Rb2LiAlBi2 (Ibam) / r2SCAN+rVV10 / magnitude of C_Q(Li) 0.068 MHz / highest-frequency Li NQR line 0.036 MHz / main component V_zz of the EFG tensor at Al 0.43 ×10²¹ V/m² / aluminum electric field gradient (EFG) asymmetry parameter 0.12 / magnitude of C_Q(Al) 1.53 MHz / highest-frequency Al NQR line 0.458 MHz
GaP3O9 (P21/c), (100) surface, ending in 2 O over Ga, from the bulk band edges / r2SCAN / surface electron affinity (EA) 2.28 eV
Ru2BaO8 (C2/m, No. 12) / LDA (remark: doubtful: it includes the strain energy of another functional's geometry) / formation energy from the elements -1.45 eV/atom
Bi2TeO6 (P21/c), Te on Bi's site / DD-RSH-CAM / transition level ε(+/-) measured from the VBM 4.37 eV / transition level ε(+/-) measured down from the CBM 1.72 eV
AuAg3Y4 (P4/mmm, No. 123), (100) surface, terminated by Ag (out of Ag3Au), with 4 Y beneath / r2SCAN / E_vac − E_F 3.66 eV
TaNiRhCu (I-4m2) / r2SCAN / avg. Im ε_inter for λ from 800 to 2500 nm 21
ordered Mg0.75Cd0.25O (Pmmm, No. 47) / r2SCAN / density-of-states mass of conduction electrons 0.32 m_e / effective conduction band density of states (300 K) 4.5e+18 per cm³ / energy separation to the next conduction band 4.39 eV / hole eff. mass 1.3 m_e / hole density-of-states effective mass 2.6 m_e / effective density of states for holes at T = 300 K 1e+20 per cm³
Ti6O2N (P-31m), (10-10) surface, ending in Ti2O over Ti2N / r2SCAN / surface energy per unit area 2.12 J/m²
Zn6Au3Ca2 (P-62m, No. 189) / r2SCAN / main component V_zz of the EFG tensor at Ca -0.54 ×10²¹ V/m² / calcium electric field gradient (EFG) asymmetry parameter 0.00 / magnitude of C_Q(Ca) 0.531 MHz / highest-frequency Ca NQR line 0.114 MHz
WYO4 (C2/c, No. 15), (010) surface, 16.4 Å film / SevenNet-0 (machine-learned potential) / surface energy per unit area 0.51 J/m²
YF3 (101) on top of CdF2 (111) / r2SCAN+rVV10 with HSE06 band edges / E_v(YF3) - E_v(CdF2) -1.00 eV / E_c(YF3) - E_c(CdF2) 4.09 eV
Lu2CCl2 (R-3m, No. 166) / HSE06 with spin–orbit coupling / intrinsic σ/τ at 900 K 0.00094 ×10¹⁸ per Ω m s
Zr6C2O (Pnnm) / r2SCAN / free-carrier plasma frequency 2.12 eV / √⟨v_F²⟩ 2.08 ×10⁵ m/s / product of electrical resistivity ρ and carrier mean free path λ 24.7 ×10⁻¹⁶ Ω m² / minimum plasma frequency 1.69 eV / Drude plasma energy (maximum over directions) 2.47 eV / electrical resistivity times electron mean free path (ρ·λ) for transport along the best axis 17.7 ×10⁻¹⁶ Ω m²
ordered Al0.5In0.5S (R-3m, No. 166) / PBEsol / lowest zone-centre optic mode frequency (negative when imaginary) 33.05 cm^-1
In4Se3 (Pnnm, No. 58), H in an interstitial position (H_i), in the growth that favours it most / r2SCAN+rVV10 with HSE06 band edges / formation energy ΔE_f with the Fermi level at the center of the bandgap 1.05 eV
Ca2Pd5InGe2 (P4/mbm) / r2SCAN / perceptual lightness L* 77 / a* 5 / b* (CIELAB color) 5 / CIELAB chroma C* 7